DFT results

Within Boltzmann equation in the hybrid HSE06, with N's mass set to 1, wurtsalt ZnZrN2 (temperature: 300, mass of: N, mass: 1.0) is found to have a mean lattice thermal conductivity at 300 K by the Boltzmann equation in HSE06, with one element's mass changed of 12.43 W/(m K), a lattice thermal conductivity in its best direction at 300 K by the Boltzmann equation in HSE06, with one element's mass changed of 12.99 W/(m K), a lattice thermal conductivity in its worst direction at 300 K by the Boltzmann equation in HSE06, with one element's mass changed of 11.30 W/(m K), a ratio of the best direction's lattice thermal conductivity to the worst's at 300 K by the Boltzmann equation in HSE06, with one element's mass changed of 1.15, a mean lattice thermal conductivity with one isotope of each element at 300 K by the Boltzmann equation in HSE06, with one element's mass changed of 13.11 W/(m K) and a mean width of the phonons, as a share of their frequency, at 300 K by the Boltzmann equation in HSE06, with one element's mass changed of 1.23 %.